Simulation summary

crystal, symmetry, theory, remark, E above hull [meV per atom], crystal density [g/cc], E_form (SOC) [eV atom⁻¹]
Bi2NdO4Br, P4/mmm, DFT (r2SCAN), 4f levels left out, 0.0, 8.06, -2.020